First-principles data

r2SCAN+D3(BJ) gives IrLiTe2 (space group R-3m) (remark: without LO-TO splitting) a highest optical phonon frequency at Γ of 204 cm-1. GGA-PBEsol gives In4SnO8 (space group C2/m) (remark: without LO-TO splitting) a highest optical phonon frequency at Γ of 683 cm-1.